Calculated properties

## MgSrB₂O₅ (No. 14), at 300 kelvin
r2SCAN results
frequency at 50% cumulative lattice thermal conductivity for 100 nm grains: 66 cm⁻¹
frequency at 90% cumulative lattice thermal conductivity for 100 nm grains: 245 cm⁻¹

## NaNdSe2 (R-3m), at 300 K
r²SCAN+rVV10 results
frequency at 50% cumulative lattice thermal conductivity for 100 nm grains: 69 cm⁻¹
frequency at 90% cumulative lattice thermal conductivity for 100 nm grains: 138 cm⁻¹

## Rh2O3(II)-type diiron trioxide, at 300 kelvin
r²SCAN+U results
frequency at 50% cumulative lattice thermal conductivity for 100 nm grains: 107 cm⁻¹
frequency at 90% cumulative lattice thermal conductivity for 100 nm grains: 256 cm⁻¹

## IrNiF₆ (No. 148), at 300 kelvin
r²SCAN+U results
frequency at 50% cumulative lattice thermal conductivity for 100 nm grains: 73 cm⁻¹

## PdSb2O6 (P42/mnm), at 600 K
r2SCAN results
frequency at 50% cumulative lattice thermal conductivity for 100 nm grains: 105 cm⁻¹
frequency at 90% cumulative lattice thermal conductivity for 100 nm grains: 208 cm⁻¹

## LiBaP (P63/mmc), at 300 K
r²SCAN+rVV10 results
frequency at 50% cumulative lattice thermal conductivity for 100 nm grains: 58 cm⁻¹
frequency at 90% cumulative lattice thermal conductivity for 100 nm grains: 185 cm⁻¹

## SrNi2F6 (P-31m), at 300 K
r²SCAN+U results
frequency at 50% cumulative lattice thermal conductivity for 100 nm grains: 67 cm⁻¹
frequency at 90% cumulative lattice thermal conductivity for 100 nm grains: 165 cm⁻¹

## SnSiF₆ (No. 15), at 300 kelvin
r2SCAN results
frequency at 50% cumulative lattice thermal conductivity for 100 nm grains: 52 cm⁻¹
frequency at 90% cumulative lattice thermal conductivity for 100 nm grains: 503 cm⁻¹

## Fe(TeO3)F (P21/c), at 300 K
r²SCAN+U results
frequency at 50% cumulative lattice thermal conductivity for 100 nm grains: 64 cm⁻¹
frequency at 90% cumulative lattice thermal conductivity for 100 nm grains: 223 cm⁻¹

## lead(II) zirconate (PbZrO₃) (No. 14), at 600 kelvin
r2SCAN results
frequency at 50% cumulative lattice thermal conductivity for 100 nm grains: 44 cm⁻¹
frequency at 90% cumulative lattice thermal conductivity for 100 nm grains: 300 cm⁻¹

## anticotunnite dilithium sulfide, at 300 kelvin
r2SCAN results
frequency at 50% cumulative lattice thermal conductivity for 100 nm grains: 87 cm⁻¹
frequency at 90% cumulative lattice thermal conductivity for 100 nm grains: 243 cm⁻¹

## InCuTeS (No. 9), at 300 kelvin
r²SCAN+rVV10 results
frequency at 50% cumulative lattice thermal conductivity for 100 nm grains: 41 cm⁻¹
frequency at 90% cumulative lattice thermal conductivity for 100 nm grains: 84 cm⁻¹

## Ag2In2GeO6 (C2/m), at 600 K
r2SCAN results
frequency at 50% cumulative lattice thermal conductivity for 100 nm grains: 103 cm⁻¹
frequency at 90% cumulative lattice thermal conductivity for 100 nm grains: 216 cm⁻¹

## CuSc5S8 (F-43m), at 300 K
r2SCAN results
frequency at 50% cumulative lattice thermal conductivity for 100 nm grains: 59 cm⁻¹
frequency at 90% cumulative lattice thermal conductivity for 100 nm grains: 157 cm⁻¹

## Ga₂Ag₂TeSe₃ (No. 5), at 300 kelvin
r²SCAN+rVV10 results
frequency at 50% cumulative lattice thermal conductivity for 100 nm grains: 39 cm⁻¹
frequency at 90% cumulative lattice thermal conductivity for 100 nm grains: 100 cm⁻¹